Simulation summary

La2PAs [P4/mmm], (110) surface, 9.1 Å film; PET-OMat-S (machine-learned potential); surface energy: 0.57 J m-2
KInS [Cmcm], (001) surface, 9.0 Å film; r²SCAN+rVV10; surface energy: 0.31 J m-2